Formula  Symmetry  Method  DOS(E<sub>F</sub>) [per eV per atom]
Mn<sub>3</sub>Sn<sub>2</sub>  R-3m  DFT-r2SCAN  0.67
Fe<sub>3</sub>RhIr<sub>2</sub>  Cmmm  DFT-r2SCAN  0.27
Fe3InSnS2  R-3m  DFT-r2SCAN  0.34
Mg<sub>2</sub>Pt<sub>5</sub>B  I4mm  DFT-r2SCAN  0.36